{"compound": "Ca₅Ge₂P₆", "space_group": "Pbam, no. 55", "system": "300 K", "method": "r²SCAN", "cubic forces at classical thermal displacements percent of harmonic": 19, "four phonon percent of heat carrying phonons scattering": 5, "tunnelling percent of conductivity": 8}
{"compound": "ZrGd₂O₅", "space_group": "Cmcm, no. 63", "system": "600 K", "method": "r²SCAN", "cubic forces at classical thermal displacements percent of harmonic": 20, "four phonon percent of heat carrying phonons scattering": 10, "tunnelling percent of conductivity": 11}